Calculated properties

Q: What does r2SCAN give for CoRh$_{2}$ (No. 166)?
A: The cell volume V (hexagonal axes) is 232.6 Å³ and the number of atoms in the cell is 18.

Q: What does PET-MAD-S 1.6 (machine-learned potential) give for NTiW (No. 8)?
A: The cell volume V is 216.7 Å³ and the number of atoms in the cell is 18.